We ran SG4 on the (0 0 1) face of La2Au (Pnma) (4.7 Å slab) and found that its theoretical energy gap is 0.00 eV.
When InGaNBi (Pmn21) is calculated with HISS, the theoretical energy gap is 0.00 eV.
When Mo3As7 (Im-3m) is calculated with HSE06, the theoretical energy gap is 0.00 eV.
We ran r2SCAN+U on BaMnFeF7 (C2/c) and found that its theoretical energy gap is 1.72 eV.
We ran HSE06 on Ba2H2O2BrCl (P3m1) ((2+2) SL) and found that its theoretical energy gap is 5.86 eV.
We ran mTASK on GaAl4Sb3As2 (R3m) and found that its theoretical energy gap is 0.67 eV.
We ran r2SCANh on K15MgIn15SnO32 (Cm) and found that its theoretical energy gap is 3.14 eV.
When LaP5O14 (P21/c) is calculated with HSE06, the theoretical energy gap is 7.57 eV.
When K3Na2SnAs3 (Cmce) is calculated with HSE06, the theoretical energy gap is 1.37 eV.
When LiH (F-43m) is calculated with r2SCAN+rVV10, the theoretical energy gap is 4.68 eV.
When Rb2KNpS4 (P2/m) is calculated with HSE06, the theoretical energy gap is 1.54 eV.
When TiOs2Be (Fm-3m) is calculated with PBEsol, the theoretical energy gap is 0.00 eV.
When CaCr2S4 (P2/m) (parallel spin configuration) is calculated with HSE06, the theoretical energy gap is 1.84 eV.
When ordered Ga0.625Al0.375Te0.375Se0.625 (P3m1) (sheared by +1.2% between the [11-20] and [1-100] axes) is calculated with vdW-DF2, the theoretical energy gap is 0.32 eV.
We ran HSE06 on PdPtF6 (R-3) (-1% uniaxial strain along [0001]) (remark: doubtful: it relaxed to a cell whose proportions differ from the given one's by over 8%) and found that its theoretical energy gap is 0.00 eV.
When C6H6IP (P21/m) (-2.4% uniaxial strain along [010], other dimensions held) is calculated with r2SCAN+D3(BJ), the theoretical energy gap is 2.81 eV.